Calculated properties

formula & symmetry & case & method & remark & result \\
\hline
CaAg$_2$F$_8$ & No. 15 & - & r2SCAN meta-GGA & - & m$_e$* 7.80 m0 \\
Fe$_x$Ni$_{1-x}$Si (x = 0.75) & No. 198 & statistically disordered mixed crystal & r2SCAN meta-GGA & - & mean absolute spin magnetic moment within Fe atomic spheres 0.84 μB; mean absolute spin magnetic moment within Ni atomic spheres 0.09 μB \\
La$_3$Au$_2$ & No. 139 & - & DFT (PBEsol) & - & volume per atom 27.0 Å³ per atom \\
RbAg$_2$YCl$_6$ & No. 148 & - & r2SCAN meta-GGA & - & ΔH$_f$ -1.78 eV/atom \\
In4Sb3Se & I-42m & (101) surface, ending in half a plane of Se over In & r2SCAN+rVV10 & - & workfunction 4.27 eV \\
amorphous Al53Si29B18 oxide & - & - & r2SCAN+rVV10 & a learned potential made the glass & amorphous limit of thermal conductivity (Cahill–Pohl) at 300 K 1.2 W m⁻¹ K⁻¹; high-temperature minimum thermal conductivity (Cahill model) 1.4 W m⁻¹ K⁻¹; speed of sound (longitudinal) 6.43 km s⁻¹; shear wave velocity 3.72 km s⁻¹ \\
NaCuTiSeS2 & Cmcm & - & HSE06 hybrid DFT & - & theoretical band gap 0.17 eV \\
CsTlCuF6 & Imma & - & r2SCAN meta-GGA & - & modulus of the Cu atomic spin moment with SO coupling 0.75 μB \\
InAl$_4$P$_2$As$_3$ & No. 160 & - & MGGAC & - & theoretical band gap 1.52 eV \\
amorphous Si52Al48 oxynitride with 35% N & - & - & r2SCAN meta-GGA & a learned potential made the glass & ε$_s$ 7.399 \\
SrPd$_3$P$_2$ & No. 12 & - & r2SCAN meta-GGA & - & theoretical band gap 0.00 eV \\
Fe$_4$Ir & No. 87 & +1.2% (100) biaxial strain & PBEsol+DMFT & - & highest long-lived on-site d-electron moment in the paramagnetic (PM) phase 2.039 μB; maximum instantaneous local moment of a d shell 2.480 μB \\